| Formula | Symmetry | Case | Functional | Result |
|---|---|---|---|---|
| ordered Hf0.5Zr0.5N | No. 123 | - | PET-OMAD-S (machine-learned potential) | bulk modulus K 255 GPa |
| Y2PtC | No. 166 | - | r2SCAN | net magnetic moment μ 0.0 μB/atom |
| antifluorite Na2Te | - | at p = 4.5 GPa | PET-OMAD-S (machine-learned potential) | Tr(κL)/3 at 300 K 7.004 W m-1 K-1; direction-averaged lattice contribution to the thermal conductivity at 300 K with every element isotopically pure 7.161 W m-1 K-1 |
| HgIn2Se4 | No. 12 | - | HSE06+D3 | E_form -0.5 eV per atom |
| Rb3AuSn4 | No. 59 | - | HSE06 | calculated Eg^dir 1.14 eV; calculated energy gap including spin-orbit interaction 0.90 eV |
| Sr2ZnF6 | I4/mmm | - | r2SCAN | average volume per atom 14 Å³ per atom |
| BeSO4 | I-4 | +2.4% biaxial strain in the (001) plane, other dimensions held | HSE06@PBE | calculated min. direct gap 8.971 eV |
| Y3Mg13 | No. 229 | - | PBE | net magnetic moment μ 0.0 μB/atom |